Task: estimate the a thermal average over PBEsol's bands (fitted to HSE06's, with spin-orbit coupling) result for CuAlTe2 (I-42d).
Answer: conductivity effective mass of holes from the HSE06 band structure 0.515 mₑ